Zn$_4$SeTe$_3$ [P4/mmm]; PBEsol; unit-cell volume 173.2 Å³; number of formula units Z 1
sodium copper chromium fluoride (NaCu$_3$Cr$_2$F$_{12}$) [Cmmm]; PBE+U; unit-cell volume 461.9 Å³; number of formula units Z 2